Calculated properties

formula & symmetry & theory & result \\
\hline
C$_4$H$_8$Cl$_3$MoO$_2$ & P$\bar{1}$, no. 2 & r2SCAN+rVV10 & EFG tensor eigenvalue V$_{zz}$ for Mo 14.4 ×10²¹ V/m²; electric field gradient asymmetry η at the molybdenum nucleus 0.03; Mo NQCC (absolute value) 7.64 MHz; highest Mo NQR frequency 2.29 MHz \\
Cs2Cu2IrO6 & R-3m & r2SCAN+U & EFG tensor eigenvalue V$_{zz}$ for Cs 2.33 ×10²¹ V/m²; electric field gradient asymmetry η at the cesium nucleus 0.00; Cs NQCC (absolute value) 0.194 MHz; highest Cs NQR frequency 0.041 MHz; EFG tensor eigenvalue V$_{zz}$ for Cu 4.24 ×10²¹ V/m²; electric field gradient asymmetry η at the copper nucleus 0.00 \\